DFT results

MoNb3 in Fm-3m, spin-orbit: if heavy | r2SCAN meta-GGA | ω_log (r2SCAN, with any SOC correction) 14.2 meV | intrinsic London penetration depth from r²SCAN, with any correction for spin-orbit coupling 31 nm | clean-limit coherence length (r2SCAN, with any SOC correction) 73 nm | relative spread of the superconducting gap over the Fermi surface (r2SCAN, with any SOC correction) 31 % | r2SCAN λ⟨ω²⟩ with spin-orbit correction where applied 283 meV²